Simulation summary

We ran PET-OMat-S (machine-learned potential) on ZnAsP (space group No. 24) and found that its unit cell volume (12 atoms) is 246.7 Å³.

When AlSiP$_{3}$ (space group No. 62) is calculated with r²SCAN+rVV10, the cell volume (20 atoms) is 368.2 Å³ and the volume per atom is 18.41 Å³.

When Ru$_{3}$Ta$_{3}$GeSi$_{2}$ (space group No. 189) is calculated with SevenNet-0 (machine-learned potential), the unit cell volume (9 atoms) is 137.3 Å³.

We ran r²SCAN+rVV10 on AsN2H6 (space group P-1) and found that its volume of the conventional unit cell (Z = 2) is 187.6 Å³.

We ran PET-MAD-S 1.6 (machine-learned potential) on La3Al3Si (space group Imm2) and found that its volume of the conventional unit cell (14 atoms) is 371.3 Å³.

When Mn$_{2}$Ni$_{3}$Mg$_{8}$O$_{13}$ (space group No. 8) is calculated with r²SCAN+U, the volume of the conventional unit cell (52 atoms) is 495.0 Å³ and the volume per atom is 9.520 Å³.

We ran DFT-PBEsol on GeSb (germanium antimonide) (space group No. 225) and found that its cell volume (Z = 4) is 188.0 Å³.

We ran DFT (LDA) on thortveitite (scandium disilicate) and found that its unit cell volume (22 atoms) is 246.9 Å³.